DFT results

r2SCAN+rVV10 predicts that triclinic Br1 Mo1 Se4 [P-1] has a field gradient Vzz (Mo) of 2.40 ×10²¹ V/m², a field gradient's asymmetry (Mo) of 0.83, a quadrupole coupling size (Mo) of 1.28 MHz, a highest NQR line (Mo) of 0.347 MHz, a field gradient Vzz (Br) of 28.7 ×10²¹ V/m² and a field gradient's asymmetry (Br) of 0.33.
r2SCAN predicts that AlPaVO6 [P312] has a field gradient Vzz (Al) of -0.49 ×10²¹ V/m², a field gradient's asymmetry (Al) of 0.74, a quadrupole coupling size (Al) of 1.73 MHz, a highest NQR line (Al) of 0.478 MHz, a field gradient Vzz (V) of 6.04 ×10²¹ V/m² and a field gradient's asymmetry (V) of 0.15.